Computed values

Formula & Symmetry & Theory & Remark & Result \\
\hline
strontium indium phosphide Sr₃InP₃ & No. 62 & HSE06 with spin–orbit coupling & - & S (undoped, 900 K) -518 μV/K \\
PtCuPS₂ & No. 36 & HSE06 with spin–orbit coupling & - & intrinsic Seebeck coefficient along the a axis at 600 K 187 μV/K; intrinsic Seebeck coefficient along the a axis at 900 K 116 μV/K; Seebeck tensor component S_bb at 600 K without doping 19 μV/K; Seebeck tensor component S_bb at 900 K without doping 35 μV/K; Seebeck coefficient S_c of the undoped material at 600 K -150 μV/K; Seebeck coefficient S_c of the undoped material at 900 K -88 μV/K \\
Zn2SnSiAs4 & I-42m & r2SCAN with spin–orbit coupling & The undoped crystal's own electrons and holes change the coefficient by 10 μV/K or more up to 10¹⁹ per cm³ at 600 K and up to 10¹⁹ at 900 K, and the second set's often at heavier doping and lower temperature too. Those values, of which some even have their sign reversed, hang on the gap, and on giving electrons and holes the same relaxation time. r2SCAN usually makes a gap too narrow. HSE06 gives these bands a gap of 0.69 eV & intrinsic Seebeck coefficient along the a axis at 300 K -266 μV/K; intrinsic Seebeck coefficient along the a axis at 600 K -179 μV/K; intrinsic Seebeck coefficient along the a axis at 900 K -133 μV/K; Seebeck coefficient S_c of the undoped material at 300 K -217 μV/K; Seebeck coefficient S_c of the undoped material at 600 K -93 μV/K; Seebeck coefficient S_c of the undoped material at 900 K -31 μV/K \\
praseodymium phosphide PrP₅ & No. 11 & r2SCAN with spin–orbit coupling & The undoped crystal's own electrons and holes change the coefficient by 10 μV/K or more up to 10¹⁸ per cm³ at 300 K, up to 10²⁰ at 600 K and up to 10²⁰ at 900 K, and the second set's often at heavier doping and lower temperature too. Those values, of which some even have their sign reversed, hang on the gap, and on giving electrons and holes the same relaxation time. r2SCAN usually makes a gap too narrow. In the DFT code and without spin-orbit coupling, HSE06 gives these bands a gap of 0.53 eV & S (undoped, 300 K) -49 μV/K; S (undoped, 600 K) -47 μV/K; S (undoped, 900 K) -50 μV/K \\
W₂Se₃S & No. 187 & r2SCAN with spin–orbit coupling & The undoped crystal's own electrons and holes change the coefficient by 10 μV/K or more up to 10¹⁸ per cm³ at 600 K and up to 10¹⁹ at 900 K, and the second set's often at heavier doping and lower temperature too. Those values, of which some even have their sign reversed, hang on the gap, and on giving electrons and holes the same relaxation time. r2SCAN usually makes a gap too narrow. HSE06 gives these bands a gap of 0.77 eV & intrinsic Seebeck coefficient along the a axis at 300 K -282 μV/K; intrinsic Seebeck coefficient along the a axis at 600 K -132 μV/K; intrinsic Seebeck coefficient along the a axis at 900 K -88 μV/K \\
magnesium scandium niobium nitride Mg₂ScNbN₄ & No. 10 & r2SCAN with spin–orbit coupling & The undoped crystal's own electrons and holes change the coefficient by 10 μV/K or more up to 10¹⁸ per cm³ at 600 K and up to 10¹⁹ at 900 K, and the second set's often at heavier doping and lower temperature too. Those values, of which some even have their sign reversed, hang on the gap, and on giving electrons and holes the same relaxation time. r2SCAN usually makes a gap too narrow. HSE06 gives these bands a gap of 1.08 eV & S (undoped, 300 K) -245 μV/K; S (undoped, 600 K) -144 μV/K; S (undoped, 900 K) -102 μV/K \\
barium copper arsenide BaCuAs & No. 194 & HSE06 with spin–orbit coupling & - & S (undoped, 300 K) 51 μV/K; S (undoped, 600 K) 26 μV/K; S (undoped, 900 K) 29 μV/K \\
indium selenide In₄Se₃ & No. 58 & r2SCAN with spin–orbit coupling & The undoped crystal's own electrons and holes change the coefficient by 10 μV/K or more up to 10¹⁸ per cm³ at 600 K and up to 10¹⁹ at 900 K, and the second set's often at heavier doping and lower temperature too. Those values, of which some even have their sign reversed, hang on the gap, and on giving electrons and holes the same relaxation time. r2SCAN usually makes a gap too narrow. HSE06 gives these bands a gap of 0.59 eV & S (undoped, 600 K) -120 μV/K; S (undoped, 900 K) -159 μV/K \\
ZrBa₂Se₂S₂ & No. 139 & HSE06 with spin–orbit coupling & - & S (undoped, 600 K) -482 μV/K; S (undoped, 900 K) -381 μV/K \\
KCuHfS3 & Cmcm & HSE06 with spin–orbit coupling & - & intrinsic Seebeck coefficient along the a axis at 900 K -186 μV/K; Seebeck coefficient S_c of the undoped material at 900 K 843 μV/K \\
scandium iridium carbide Sc₃IrC₄ & No. 71 & r2SCAN with spin–orbit coupling & The undoped crystal's own electrons and holes change the coefficient by 10 μV/K or more up to 10²¹ per cm³ at 300 K, up to 10²¹ at 600 K and up to 10²¹ at 900 K, and the second set's often at heavier doping and lower temperature too. Those values hang on the overlap, and on giving electrons and holes the same relaxation time. r2SCAN can close a real gap & intrinsic Seebeck coefficient along the a axis at 300 K 3 μV/K; intrinsic Seebeck coefficient along the a axis at 600 K 5 μV/K; intrinsic Seebeck coefficient along the a axis at 900 K 7 μV/K; Seebeck tensor component S_bb at 300 K without doping 12 μV/K; Seebeck tensor component S_bb at 600 K without doping 23 μV/K; Seebeck tensor component S_bb at 900 K without doping 31 μV/K \\
strontium calcium zinc nitride SrCaZnN₂ & No. 107 & r2SCAN with spin–orbit coupling & The undoped crystal's own electrons and holes change the coefficient by 10 μV/K or more up to 10¹⁸ per cm³ at 900 K, and the second set's often at heavier doping and lower temperature too. Those values hang on the gap, and on giving electrons and holes the same relaxation time. r2SCAN usually makes a gap too narrow. HSE06 gives these bands a gap of 1.68 eV & S (undoped, 600 K) 5 μV/K; S (undoped, 900 K) -4 μV/K \\
aluminum bismuth antimonide Al₂BiSb & No. 122 & HSE06 with spin–orbit coupling & - & intrinsic Seebeck coefficient along the a axis at 600 K -453 μV/K; intrinsic Seebeck coefficient along the a axis at 900 K -284 μV/K; Seebeck coefficient S_c of the undoped material at 600 K -432 μV/K; Seebeck coefficient S_c of the undoped material at 900 K -247 μV/K \\
YCuZnAs2 & P3m1 & HSE06 with spin–orbit coupling & - & intrinsic Seebeck coefficient along the a axis at 300 K 204 μV/K; intrinsic Seebeck coefficient along the a axis at 600 K 50 μV/K; intrinsic Seebeck coefficient along the a axis at 900 K 1 μV/K; Seebeck coefficient S_c of the undoped material at 300 K -106 μV/K; Seebeck coefficient S_c of the undoped material at 600 K 48 μV/K; Seebeck coefficient S_c of the undoped material at 900 K 116 μV/K \\
CsAuNH₃ & No. 15 & HSE06 with spin–orbit coupling & - & intrinsic S(600 K) along the σ_max axis 231 μV/K; intrinsic S(900 K) along the σ_max axis 137 μV/K; Seebeck coeff. (intrinsic, 2nd most conductive direction, 900 K) -68 μV/K; intrinsic Seebeck coefficient along the least conductive principal axis at 600 K -1040 μV/K; intrinsic Seebeck coefficient along the least conductive principal axis at 900 K -700 μV/K \\
AlCuTeSe & No. 24 & r2SCAN with spin–orbit coupling & The undoped crystal's own electrons and holes change the coefficient by 10 μV/K or more up to 10¹⁸ per cm³ at 900 K, and the second set's often at heavier doping and lower temperature too. Those values hang on the gap, and on giving electrons and holes the same relaxation time. r2SCAN usually makes a gap too narrow. HSE06 gives these bands a gap of 1.70 eV & S (undoped, 600 K) -604 μV/K; S (undoped, 900 K) -410 μV/K \\
BiScSe3 & R3m & r2SCAN with spin–orbit coupling & The undoped crystal's own electrons and holes change the coefficient by 10 μV/K or more up to 10¹⁸ per cm³ at 600 K and up to 10¹⁹ at 900 K, and the second set's often at heavier doping and lower temperature too. Those values hang on the gap, and on giving electrons and holes the same relaxation time. r2SCAN usually makes a gap too narrow. HSE06 gives these bands a gap of 0.65 eV & S (undoped, 900 K) 60 μV/K \\
gold niobium telluride Au₃NbTe₄ & No. 215 & r2SCAN with spin–orbit coupling & The undoped crystal's own electrons and holes change the coefficient by 10 μV/K or more up to 10¹⁸ per cm³ at 900 K, and the second set's often at heavier doping and lower temperature too. Those values hang on the gap, and on giving electrons and holes the same relaxation time. r2SCAN usually makes a gap too narrow. HSE06 gives these bands a gap of 1.46 eV & S (undoped, 600 K) 582 μV/K; S (undoped, 900 K) 425 μV/K \\
BaZnZr2N4 & Cmcm & r2SCAN with spin–orbit coupling & The undoped crystal's own electrons and holes change the coefficient by 10 μV/K or more up to 10¹⁹ per cm³ at 900 K, and the second set's often at heavier doping and lower temperature too. Those values hang on the gap, and on giving electrons and holes the same relaxation time. r2SCAN usually makes a gap too narrow. HSE06 gives these bands a gap of 1.49 eV & S (undoped, 600 K) -430 μV/K; S (undoped, 900 K) -327 μV/K \\
HgCd3Se4 & P-43m & r2SCAN with spin–orbit coupling & The undoped crystal's own electrons and holes change the coefficient by 10 μV/K or more up to 10¹⁸ per cm³ at 600 K and up to 10¹⁹ at 900 K, and the second set's often at heavier doping and lower temperature too. Those values, of which some even have their sign reversed, hang on the gap, and on giving electrons and holes the same relaxation time. r2SCAN usually makes a gap too narrow. HSE06 gives these bands a gap of 0.94 eV & S (undoped, 300 K) -681 μV/K; S (undoped, 600 K) -334 μV/K; S (undoped, 900 K) -217 μV/K \\
FeAs4 & C2/m & r2SCAN with spin–orbit coupling & The undoped crystal's own electrons and holes change the coefficient by 10 μV/K or more up to 10¹⁸ per cm³ at 300 K, up to 10¹⁹ at 600 K and up to 10²⁰ at 900 K, and the second set's often at heavier doping and lower temperature too. Those values hang on the gap, and on giving electrons and holes the same relaxation time. r2SCAN usually makes a gap too narrow. HSE06 gives these bands a gap of 0.66 eV & S (undoped, 300 K) 162 μV/K; S (undoped, 600 K) 103 μV/K; S (undoped, 900 K) 38 μV/K \\
Ca-Mg-Sn compound CaMgSn & No. 62 & r2SCAN with spin–orbit coupling & The undoped crystal's own electrons and holes change the coefficient by 10 μV/K or more up to 10²⁰ per cm³ at 300 K, up to 10²⁰ at 600 K and up to 10²⁰ at 900 K, and the second set's often at heavier doping and lower temperature too. Those values, of which some even have their sign reversed, hang on the overlap, and on giving electrons and holes the same relaxation time. r2SCAN can close a real gap. HSE06 gives these bands no gap & intrinsic Seebeck coefficient along the a axis at 300 K 33 μV/K; intrinsic Seebeck coefficient along the a axis at 600 K 36 μV/K; intrinsic Seebeck coefficient along the a axis at 900 K 29 μV/K; Seebeck tensor component S_bb at 300 K without doping -72 μV/K; Seebeck tensor component S_bb at 600 K without doping -85 μV/K; Seebeck tensor component S_bb at 900 K without doping -83 μV/K \\
In₅S₅Br & No. 31 & HSE06 with spin–orbit coupling & - & S (undoped, 900 K) -196 μV/K \\
calcium iridium phosphide CaIr₂P₂ & No. 154 & HSE06 with spin–orbit coupling & - & intrinsic Seebeck coefficient along the a axis at 300 K -296 μV/K; intrinsic Seebeck coefficient along the a axis at 600 K -209 μV/K; intrinsic Seebeck coefficient along the a axis at 900 K -174 μV/K; Seebeck coefficient S_c of the undoped material at 300 K 323 μV/K; Seebeck coefficient S_c of the undoped material at 600 K 137 μV/K; Seebeck coefficient S_c of the undoped material at 900 K 61 μV/K \\
mercury cadmium telluride Hg₂CdTe₃ & No. 9 & r2SCAN with spin–orbit coupling & The undoped crystal's own electrons and holes change the coefficient by 10 μV/K or more up to 10¹⁹ per cm³ at 300 K, up to 10¹⁹ at 600 K and up to 10²⁰ at 900 K, and the second set's often at heavier doping and lower temperature too. Those values, of which some even have their sign reversed, hang on the gap, and on giving electrons and holes the same relaxation time. r2SCAN can close a real gap. HSE06 gives these bands a gap of 0.18 eV & intrinsic Seebeck coefficient along the least conductive principal axis at 300 K -67 μV/K; intrinsic Seebeck coefficient along the least conductive principal axis at 600 K -64 μV/K; intrinsic Seebeck coefficient along the least conductive principal axis at 900 K -58 μV/K \\
Na2ZnGe & Cmcm & r2SCAN with spin–orbit coupling & The undoped crystal's own electrons and holes change the coefficient by 10 μV/K or more up to 10²⁰ per cm³ at 300 K, up to 10²⁰ at 600 K and up to 10²⁰ at 900 K, and the second set's often at heavier doping and lower temperature too. Those values, of which some even have their sign reversed, hang on the overlap, and on giving electrons and holes the same relaxation time. r2SCAN can close a real gap. HSE06 gives these bands no gap & intrinsic Seebeck coefficient along the a axis at 300 K 27 μV/K; intrinsic Seebeck coefficient along the a axis at 600 K 49 μV/K; intrinsic Seebeck coefficient along the a axis at 900 K 68 μV/K; Seebeck tensor component S_bb at 300 K without doping -37 μV/K; Seebeck tensor component S_bb at 600 K without doping -30 μV/K; Seebeck tensor component S_bb at 900 K without doping 0 μV/K \\
K2PdAs2 & Cmcm & r2SCAN with spin–orbit coupling & The undoped crystal's own electrons and holes change the coefficient by 10 μV/K or more up to 10¹⁸ per cm³ at 600 K and up to 10¹⁹ at 900 K, and the second set's often at heavier doping and lower temperature too. Those values hang on the gap, and on giving electrons and holes the same relaxation time. r2SCAN usually makes a gap too narrow. HSE06 gives these bands a gap of 1.53 eV & S (undoped, 600 K) 107 μV/K; S (undoped, 900 K) 71 μV/K \\
CdI2-type SiS2 & P-3m1 & r2SCAN with spin–orbit coupling & - & intrinsic Seebeck coefficient along the a axis at 900 K -373 μV/K; Seebeck coefficient S_c of the undoped material at 900 K 604 μV/K \\
zinc gallium tin antimonide ZnGaSnSb₃ & No. 44 & r2SCAN with spin–orbit coupling & The undoped crystal's own electrons and holes change the coefficient by 10 μV/K or more up to 10¹⁹ per cm³ at 300 K, up to 10²⁰ at 600 K and up to 10²⁰ at 900 K, and the second set's often at heavier doping and lower temperature too. Those values, of which some even have their sign reversed, hang on the gap, and on giving electrons and holes the same relaxation time. r2SCAN can close a real gap & S (undoped, 300 K) -85 μV/K; S (undoped, 600 K) -107 μV/K; S (undoped, 900 K) -96 μV/K \\
barium strontium indium arsenide Ba₂SrIn₂As₄ & No. 12 & r2SCAN with spin–orbit coupling & The undoped crystal's own electrons and holes change the coefficient by 10 μV/K or more up to 10¹⁸ per cm³ at 600 K and up to 10¹⁹ at 900 K, and the second set's often at heavier doping and lower temperature too. Those values, of which some even have their sign reversed, hang on the gap, and on giving electrons and holes the same relaxation time. r2SCAN usually makes a gap too narrow. HSE06 gives these bands a gap of 0.73 eV & S (undoped, 300 K) -322 μV/K; S (undoped, 600 K) -183 μV/K; S (undoped, 900 K) -139 μV/K \\
CuGeSiP3 & Cm & HSE06 with spin–orbit coupling & - & intrinsic Seebeck coefficient along the least conductive principal axis at 300 K 237 μV/K; intrinsic Seebeck coefficient along the least conductive principal axis at 600 K -45 μV/K; intrinsic Seebeck coefficient along the least conductive principal axis at 900 K -238 μV/K \\
rubidium platinum telluride Rb₂PtTe₂ & No. 71 & HSE06 with spin–orbit coupling & - & S (undoped, 900 K) -369 μV/K \\